Simulation summary

compound, symmetry, theory, result
monoclinic TiP2O7, P2_1/c, DFT (r2SCAN), density of states effective mass for electrons 3.7 m₀; effective density of states in the conduction band at 300 K 1.8e+20 cm⁻³; E_CB2 − E_CB1 0.00 eV; hole effective mass 12 m₀; hole density-of-states effective mass 11 m₀; valence-band effective DOS at 300 K 9.3e+20 cm⁻³
orthorhombic VTl3Se2S2, Fmm2, r2SCAN+rVV10, density of states effective mass for electrons 2.7 m₀; effective density of states in the conduction band at 300 K 1.1e+20 cm⁻³; E_CB2 − E_CB1 0.12 eV; hole effective mass 0.76 m₀; hole density-of-states effective mass 0.90 m₀; valence-band effective DOS at 300 K 2.2e+19 cm⁻³
cubic TiAu3KSe4, P-43m, r2SCAN+rVV10, density of states effective mass for electrons 0.18 m₀; effective density of states in the conduction band at 300 K 2e+18 cm⁻³; E_CB2 − E_CB1 1.31 eV; hole effective mass 0.56 m₀; hole density-of-states effective mass 1.2 m₀; valence-band effective DOS at 300 K 3.4e+19 cm⁻³
rhombohedral AuLaO2, R-3m, DFT (r2SCAN), density of states effective mass for electrons 1.2 m₀; effective density of states in the conduction band at 300 K 3.4e+19 cm⁻³; E_CB2 − E_CB1 1.80 eV; hole effective mass 1.8 m₀; hole density-of-states effective mass 5.6 m₀; valence-band effective DOS at 300 K 3.3e+20 cm⁻³
triclinic C20H12Cl4N2O2, P-1, r2SCAN+rVV10, density of states effective mass for electrons 3.0 m₀; effective density of states in the conduction band at 300 K 1.3e+20 cm⁻³; E_CB2 − E_CB1 0.25 eV; hole effective mass 5.8 m₀; hole density-of-states effective mass 9.3 m₀; valence-band effective DOS at 300 K 7.1e+20 cm⁻³
LiPaBr6, C2/m, r2SCAN+rVV10, density of states effective mass for electrons 36 m₀; effective density of states in the conduction band at 300 K 5.4e+21 cm⁻³; E_CB2 − E_CB1 0.14 eV; hole effective mass 2.4 m₀; effective hole mass in the layer plane 1.9 m₀; hole density-of-states effective mass 3.8 m₀
orthorhombic MgHoDyS4, Imma, DFT (r2SCAN), density of states effective mass for electrons 0.45 m₀; effective density of states in the conduction band at 300 K 7.5e+18 cm⁻³; E_CB2 − E_CB1 0.42 eV; hole effective mass 1.2 m₀; hole density-of-states effective mass 2.7 m₀; valence-band effective DOS at 300 K 1.1e+20 cm⁻³
juangodoyite Na2CuC2O6, -, DFT (r2SCAN), density of states effective mass for electrons 12 m₀; effective density of states in the conduction band at 300 K 9.9e+20 cm⁻³; energy separation to the next conduction band of the same spin 0.00 eV; opposite-spin CB edge relative to the overall CB minimum 3.02 eV; hole effective mass 3.4 m₀; hole density-of-states effective mass 2.1 m₀
orthorhombic SnH3SBr3, Pmc2_1, r2SCAN+rVV10, density of states effective mass for electrons 0.49 m₀; effective density of states in the conduction band at 300 K 8.7e+18 cm⁻³; E_CB2 − E_CB1 0.21 eV; hole effective mass 0.16 m₀; hole density-of-states effective mass 0.17 m₀; valence-band effective DOS at 300 K 1.7e+18 cm⁻³
rhombohedral In3CoNa3O8, R-3m, r2SCAN+U, density of states effective mass for electrons 1.5 m₀; effective density of states in the conduction band at 300 K 4.8e+19 cm⁻³; energy separation to the next conduction band of the same spin 0.55 eV; opposite-spin CB edge relative to the overall CB minimum 0.50 eV; hole effective mass 2.5 m₀; hole density-of-states effective mass 5.4 m₀
RbLi2VS4, Ama2, r2SCAN+rVV10, density of states effective mass for electrons 4.1 m₀; effective density of states in the conduction band at 300 K 2.1e+20 cm⁻³; E_CB2 − E_CB1 0.00 eV; hole effective mass 1.5 m₀; hole density-of-states effective mass 1.4 m₀; valence-band effective DOS at 300 K 4.3e+19 cm⁻³
orthorhombic LiNa3H4, Cmmm, DFT (r2SCAN), density of states effective mass for electrons 0.77 m₀; effective density of states in the conduction band at 300 K 1.7e+19 cm⁻³; E_CB2 − E_CB1 0.25 eV; hole effective mass 1.2 m₀; hole density-of-states effective mass 1.5 m₀; valence-band effective DOS at 300 K 4.4e+19 cm⁻³
monoclinic AuErO3, P2_1/m, DFT (r2SCAN), density of states effective mass for electrons 1.8 m₀; effective density of states in the conduction band at 300 K 6.2e+19 cm⁻³; E_CB2 − E_CB1 1.36 eV; hole effective mass 1.6 m₀; hole density-of-states effective mass 2.1 m₀; valence-band effective DOS at 300 K 7.4e+19 cm⁻³
K2ZnMnF6, Fm-3m, r2SCAN+U, density of states effective mass for electrons 0.51 m₀; effective density of states in the conduction band at 300 K 9e+18 cm⁻³; energy separation to the next conduction band of the same spin 1.76 eV; hole effective mass 1.6 m₀; hole density-of-states effective mass 3.1 m₀; valence-band effective DOS at 300 K 1.4e+20 cm⁻³
orthorhombic Ta3InO9, Pnma, DFT (r2SCAN), density of states effective mass for electrons 4.2 m₀; effective density of states in the conduction band at 300 K 2.1e+20 cm⁻³; E_CB2 − E_CB1 0.00 eV; hole effective mass 2.2 m₀; hole density-of-states effective mass 2.0 m₀; valence-band effective DOS at 300 K 6.9e+19 cm⁻³
Ag2AsHSe4, P1, DFT (r2SCAN), density of states effective mass for electrons 0.38 m₀; effective density of states in the conduction band at 300 K 5.8e+18 cm⁻³; E_CB2 − E_CB1 1.17 eV; hole effective mass 1.3 m₀; hole density-of-states effective mass 2.0 m₀; valence-band effective DOS at 300 K 6.9e+19 cm⁻³
hexagonal NaRbCs4As2, P-6m2, r2SCAN+rVV10, density of states effective mass for electrons 0.19 m₀; effective density of states in the conduction band at 300 K 2e+18 cm⁻³; E_CB2 − E_CB1 1.55 eV; hole effective mass 3.6 m₀; hole density-of-states effective mass 5.0 m₀; valence-band effective DOS at 300 K 2.8e+20 cm⁻³
cubic BaSi2S5, Fd-3m, r2SCAN+rVV10, density of states effective mass for electrons 0.48 m₀; effective density of states in the conduction band at 300 K 8.4e+18 cm⁻³; E_CB2 − E_CB1 0.37 eV; hole effective mass 1.5 m₀; hole density-of-states effective mass 4.3 m₀; valence-band effective DOS at 300 K 2.3e+20 cm⁻³
rhombohedral VRb3Te3Se, R3m, r2SCAN+rVV10, density of states effective mass for electrons 2.2 m₀; effective density of states in the conduction band at 300 K 8.3e+19 cm⁻³; E_CB2 − E_CB1 0.00 eV; hole effective mass 0.89 m₀; hole density-of-states effective mass 0.95 m₀; valence-band effective DOS at 300 K 2.3e+19 cm⁻³
C12H18MoN6O3, R-3, r2SCAN+rVV10, density of states effective mass for electrons 7.9 m₀; effective density of states in the conduction band at 300 K 5.6e+20 cm⁻³; E_CB2 − E_CB1 0.00 eV; hole effective mass 20 m₀; hole density-of-states effective mass 15 m₀; valence-band effective DOS at 300 K 1.5e+21 cm⁻³
orthorhombic CoAgF4, Cmmm, r2SCAN+U, density of states effective mass for electrons 9.8 m₀; effective density of states in the conduction band at 300 K 7.7e+20 cm⁻³; energy separation to the next conduction band of the same spin 0.36 eV; hole effective mass 3.5 m₀; hole density-of-states effective mass 3.6 m₀; valence-band effective DOS at 300 K 1.7e+20 cm⁻³
beta-BaHfP2O8, -, DFT (r2SCAN), density of states effective mass for electrons 0.81 m₀; effective density of states in the conduction band at 300 K 1.8e+19 cm⁻³; E_CB2 − E_CB1 0.64 eV; hole effective mass 6.4 m₀; hole density-of-states effective mass 15 m₀; valence-band effective DOS at 300 K 1.4e+21 cm⁻³
CdMnH2F8, C2/m, r2SCAN+U+rVV10, density of states effective mass for electrons 6.4 m₀; effective density of states in the conduction band at 300 K 4e+20 cm⁻³; energy separation to the next conduction band of the same spin 0.23 eV; opposite-spin CB edge relative to the overall CB minimum 0.61 eV; hole effective mass 4.8 m₀; hole density-of-states effective mass 4.0 m₀
triclinic SrCaZr8P12O48, P-1, DFT (r2SCAN), density of states effective mass for electrons 8.7 m₀; effective density of states in the conduction band at 300 K 6.4e+20 cm⁻³; E_CB2 − E_CB1 0.04 eV; hole effective mass 27 m₀; hole density-of-states effective mass 20 m₀; valence-band effective DOS at 300 K 2.2e+21 cm⁻³
antiperovskite BiCa3N, -, DFT (r2SCAN), density of states effective mass for electrons 0.52 m₀; effective density of states in the conduction band at 300 K 9.3e+18 cm⁻³; E_CB2 − E_CB1 0.00 eV; hole effective mass 0.28 m₀; hole density-of-states effective mass 0.54 m₀; valence-band effective DOS at 300 K 9.9e+18 cm⁻³
C2H13NO12Se2U, P-1, r2SCAN+rVV10, density of states effective mass for electrons 38 m₀; effective density of states in the conduction band at 300 K 5.8e+21 cm⁻³; E_CB2 − E_CB1 0.00 eV; hole density-of-states effective mass 22 m₀; valence-band effective DOS at 300 K 2.6e+21 cm⁻³; ΔE(VB1–VB2) 0.01 eV
orthorhombic PuZnO4, Pnc2, DFT (r2SCAN), density of states effective mass for electrons 2.6 m₀; effective density of states in the conduction band at 300 K 1.1e+20 cm⁻³; energy separation to the next conduction band of the same spin 0.20 eV; opposite-spin CB edge relative to the overall CB minimum 0.84 eV; hole effective mass 3.7 m₀; hole density-of-states effective mass 3.0 m₀
C12H16Cl4N2O6Pd, P-1, r2SCAN+rVV10, density of states effective mass for electrons 3.0 m₀; effective density of states in the conduction band at 300 K 1.3e+20 cm⁻³; E_CB2 − E_CB1 0.19 eV; hole density-of-states effective mass 23 m₀; valence-band effective DOS at 300 K 2.7e+21 cm⁻³; ΔE(VB1–VB2) 0.04 eV
monoclinic VPbCsS4, P2_1/m, r2SCAN+rVV10, density of states effective mass for electrons 4.2 m₀; effective density of states in the conduction band at 300 K 2.1e+20 cm⁻³; E_CB2 − E_CB1 0.01 eV; hole effective mass 1.9 m₀; hole density-of-states effective mass 3.4 m₀; valence-band effective DOS at 300 K 1.6e+20 cm⁻³
rhombohedral AuNiF6, R-3, r2SCAN+U, density of states effective mass for electrons 5.1 m₀; effective density of states in the conduction band at 300 K 2.9e+20 cm⁻³; energy separation to the next conduction band of the same spin 0.32 eV; opposite-spin CB edge relative to the overall CB minimum 0.03 eV; hole effective mass 4.9 m₀; hole density-of-states effective mass 4.1 m₀
monoclinic NpBiLi2Se4, P2/m, DFT (r2SCAN), density of states effective mass for electrons 0.40 m₀; effective density of states in the conduction band at 300 K 6.3e+18 cm⁻³; energy separation to the next conduction band of the same spin 0.45 eV; opposite-spin CB edge relative to the overall CB minimum 0.06 eV; hole effective mass 0.61 m₀; hole density-of-states effective mass 1.6 m₀
trigonal PuMnRbCl6, P-31c, r2SCAN+U+rVV10, density of states effective mass for electrons 12 m₀; effective density of states in the conduction band at 300 K 1e+21 cm⁻³; energy separation to the next conduction band of the same spin 0.00 eV; opposite-spin CB edge relative to the overall CB minimum 1.67 eV; hole density-of-states effective mass 15 m₀; valence-band effective DOS at 300 K 1.5e+21 cm⁻³